DFT results

BeSiSb2 (No. 122) by r²SCAN => conventional cell volume 393.1 Å³, number of formula units Z 4, volume per atom 24.57 Å³